Computed values

compound  space group  system  functional  remark  result
β-strontium orthosilicate  #14  -  DFT (r2SCAN)  -  hole Fröhlich coupling constant 7.5; electron polaron coupling constant α 2.7
strontium tantalum oxide (SrTa4O11)  #182  calculated at 300 K  DFT (r2SCAN)  -  median mean free path Λ of thermal energy carriers 16 nm; median heat-carrier speed 2.9 km/s; median lifetime of the phonons responsible for heat conduction 4.1 ps
tetragonal BaTiO3  P4mm  Zr on Ba's site, in the growth that favours it most  r²SCAN with HSE06 band edges  further charges may be stable; By its imaginary polar vibration the perfect crystal would distort at 0 K, and these numbers are for the undistorted form  E_f(q = +2, E_F = E_VBM) -5.04 eV; E_f(q = +1, E_F = E_VBM) -1.74 eV; E_f(q = 0, E_F = E_VBM) 1.57 eV
CdZnTe2  Cm  interstitial H, in the growth that favours it most  r²SCAN+rVV10 with HSE06 band edges  -  E_form (E_F at midgap) 2.00 eV
Co-Zn compound CoZn5  #155  -  hybrid DFT (HSE06)  -  calculated band gap 0.00 eV
In3GaF6  Fmmm  -  DFT (r2SCAN)  -  energy above the hull (EAH) 96 meV atom⁻¹; energy of cohesion 3.72 eV/atom; density 4.94 g/cm3
LaYO2Te  I4mm  (100) surface, 6.0 Å film  DFT (r2SCAN)  -  work function φ 3.32 eV
Zr-Zn compound Zr13Zn2  #2  -  DFT (r2SCAN)  -  worst-axis ρ_0λ 33.5 ×10⁻¹⁶ Ω m²
MgCdSn2P4  I-4  holes  r²SCAN + SOC  -  largest ratio of power factor to scattering time at 300 K with a thermopower of at least 100 μV/K in magnitude 16 ×10¹⁰ W/(m K² s)
AgIn2Sn  P4/mmm  -  DFT (r2SCAN)  -  mean atomic volume 23.6 Å^3/atom
CuGaSnS4  Imma  -  r²SCAN+rVV10  -  elastic shear modulus 40 GPa; Young's modulus E 103 GPa
titanium lead germanide (Ti8PbGe3)  #44  -  DFT (r2SCAN)  without LO-TO splitting  highest-frequency Γ mode without LO–TO splitting 310 cm-1
rubidium cerium bismuth selenide (Rb3Ce2BiSe6)  #12  -  r²SCAN+rVV10  -  V_zz(Bi) -6.84 ×10²¹ V/m²; asymmetry parameter of the electric field gradient at Bi 0.02; absolute value of the nuclear quadrupole coupling constant of bismuth 69.8 MHz; highest nuclear quadrupole resonance frequency of bismuth 11.6 MHz
CaZn2Ti2O7  Imm2  at 300 K  DFT (r2SCAN)  -  third- to second-order force ratio F_3/F_2 in percent at classical thermal displacements 16; percent 4-phonon contribution to τ⁻¹ of heat-carrying phonons 6; 100 × κ_C/(κ_P + κ_C) 9
amorphous Si0.83Ca0.17O0.547N0.855  -  -  r²SCAN+rVV10  a learned potential made the glass  density 2.833 g/cm3; elastic modulus 147.773 GPa; average cation coordination number 4.352; bond length averaged over all bonds 1.895 Å; E_form -1.827 eV/atom
rubidium gold rhodium fluoride (Rb2AuRhF6)  #225  lattice fixed to that of Rb2AgRhF6  hybrid DFT (HSE06)  -  avg. NN distance r_NN 2.249 Å; average Au-site bond length (6 nearest neighbors) 2.408 Å